## PbBi$_2$NpO$_8$ [Cmmm, #65]
r2SCAN results
net spin moment (with spin-orbit coupling): 0.58 μB per formula unit

## LaRuCu [Imma, #74]
r2SCAN results
field gradient Vzz (La): 2.77 ×10²¹ V/m²
field gradient's asymmetry (La): 0.17
quadrupole coupling size (La): 13.8 MHz
highest NQR line (La): 2.95 MHz
field gradient Vzz (Ru): -5.32 ×10²¹ V/m²
field gradient's asymmetry (Ru): 0.37

## Ca$_3$Zn$_2$In [Cmmm, #65]
r2SCAN results
mean Bader basin volume (Ca): 15.5 Å³
mean Bader basin volume (Zn): 34.1 Å³
mean Bader basin volume (In): 40.0 Å³

## K3Mg2USe6 (potassium magnesium uranium selenide) [C2/m, no. 12]
r2SCAN+rVV10 results
energy above hull: 0.0 meV/atom
cohesive energy: 3.89 eV/atom
density: 4.56 g/cm³
formation energy with spin-orbit coupling: -1.513 eV/atom

## RbMnO$_2$ [P$\bar{1}$, #2], N-on-O substitution (site 4 of 6), 1 in 12
PBEsol results
remark: not the ground state
net spin moment of the cell: 23 μB
largest spin moment on one atom: 3.203 μB

## Zr$_4$PtZn [I422, #97]
r2SCAN results
electrons per atom (filled shells, Zr 4d): 3.1
band centre from the Fermi level (filled shells, Zr 4d): -1.39 eV
electrons per atom (filled shells, Pt 5d): 8.9
band centre from the Fermi level (filled shells, Pt 5d): -4.21 eV
electrons per atom (filled shells, Zn 3d): 9.9
band centre from the Fermi level (filled shells, Zn 3d): -7.32 eV

## Hf$_3$PdNiSi$_3$ [Amm2, #38], neutral Si antisite on the Pd site, 48-atom cell, from the pure elements
r2SCAN+SOC results
remark: doubtful: it includes the strain energy of another functional's geometry
formation energy: 1.37 eV

## Ag$_2$Ga$_2$GeO$_6$ [C2/m, #12], electrons as charge carriers
HSE06 + SOC results
Seebeck coefficient at 900 K (doping 1e+18 per cm³): -523 μV/K
Seebeck coefficient at 900 K (doping 1e+19 per cm³): -326 μV/K
Seebeck coefficient at 900 K (doping 1e+20 per cm³): -147 μV/K

## Sm(0001)/TmTl(110) interface
r2SCAN+rVV10 results
work of separation: 1.99 J/m²
shortest distance across: 3.08 Å
contact potential: -0.523 eV

## Ag$_6$HfF$_{12}$ [R$\bar{3}$, #148]
r2SCAN results
sizes of spin moments (with spin-orbit coupling, Ag): 0.21 μB
net spin moment (with spin-orbit coupling): 1.94 μB per formula unit

## BaZnSn(0001) [P6$_3$/mmc, #194], terminated by half a layer of Ba, with ZnSn beneath
r2SCAN results
outer atoms move out from slab middle (Ba): -0.45 Å

## D019 WIr$_3$
r2SCAN results
electron phonon coupling lambda: 0.40
three lowest branches share of lambda: 11 %
superconducting temperature: 0.38 K
superconducting temperature anisotropic: 0.40 K
superconducting temperature by McMillan's formula: 0.42 K
superconducting temperature by Allen and Dynes formula: 0.42 K

## Pd5Pt5Cu2 [C2/m]
r2SCAN results
unscreened plasma energy of free electrons: 4.73 eV
least unscreened plasma energy over polarisations: 3.92 eV
plasmonic quality −ε1/ε2 at 633 nm: 0.95
sunlight absorbed by an opaque piece: 24 %
daylight through a 10 nm film: 21 %
width of hyperbolic range: 0.00 eV

## C9H9ClO3 [P21]
r2SCAN results
remark: doubtful
electron effective mass: 6.33 m_e

## BaGeSe$_3$ [Cmce, #64], at 300 K
r2SCAN+rVV10 results
frequency below which heat is carried in 100 nm grains (50%): 36 cm-1
frequency below which heat is carried in 100 nm grains (90%): 117 cm-1

## CrB-type ScSi [Cmcm]
r2SCAN results
formation energy: -0.87 eV/atom